Simulation summary

HSE06 run on D022 Al3Nb finished: unit cell volume = 125.8 Å³, number of formula units Z = 2
MACE-MPA-0 (machine-learned potential) run on Cu2HgPbSe2Te2 (C2) finished: unit cell volume (16 atoms) = 467.8 Å³
PET-OMat-S+D3(BJ) (machine-learned potential) run on Cd4ZnS5 (I-4m2) finished: unit cell volume (20 atoms) = 479.0 Å³
Tersoff (force field) run on CSi3 (R3m) finished: unit cell volume (hexagonal axes) = 173.1 Å³, number of formula units Z = 3